DFT results

Crystal, Space group, Method, Remark, Total spin moment [μB/formula unit]
HfNaCsSe3, "Cmcm, No. 63", r2SCAN+rVV10, -, 0.00
NiCoAl4, P3m1, LDA, another spin order may be lower, 0.52